Computed values

Within DFT-r2SCAN, CaPd₆Sn₄ in P-6m2 is found to have a DOS at the Fermi level of 0.30 per eV per atom. Within DFT-r2SCAN, BaAu₆Si₂ in P4/mmm is found to have a DOS at the Fermi level of 0.24 per eV per atom. NiInTiSe₃ in P2₁/m was studied in DFT-r2SCAN, where its DOS at the Fermi level equals 0.45 per eV per atom. Within DFT-r2SCAN, CeRuSi₃ in I4mm is found to have a DOS at the Fermi level of 0.75 per eV per atom. Within DFT-r2SCAN, Y3Ni3Ir in Cmcm is found to have a DOS at the Fermi level of 0.63 per eV per atom. Within DFT-r2SCAN, Ta₂MoPd in P4/mmm is found to have a DOS at the Fermi level of 0.80 per eV per atom. Ti3NiZn2 in P4mm was studied in DFT-r2SCAN, where its DOS at the Fermi level equals 0.53 per eV per atom. Within DFT-r2SCAN, LaNiCuGa in R3m is found to have a DOS at the Fermi level of 0.66 per eV per atom. MgNi₂O₄ in Cmcm was studied in r2SCAN+U, where its DOS at the Fermi level equals 0.19 per eV per atom. Within DFT-r2SCAN, ScHfPt₄In₂ in P-6m2 is found to have a DOS at the Fermi level of 0.55 per eV per atom. Sc4AgP in F-43m was studied in DFT-r2SCAN, where its DOS at the Fermi level equals 0.87 per eV per atom. Cu₅Au₂Zn in I4/mmm was studied in DFT-r2SCAN, where its DOS at the Fermi level equals 0.28 per eV per atom. Within DFT-r2SCAN, YScCuAl in F-43m is found to have a DOS at the Fermi level of 0.65 per eV per atom. Within DFT-r2SCAN, Ni2VGa in Fm-3m is found to have a DOS at the Fermi level of 0.71 per eV per atom. MgPt5Zn2 in I4/mmm was studied in DFT-r2SCAN, where its DOS at the Fermi level equals 0.45 per eV per atom. Within DFT-r2SCAN, Y4RhGa12 in Im-3m is found to have a DOS at the Fermi level of 0.27 per eV per atom.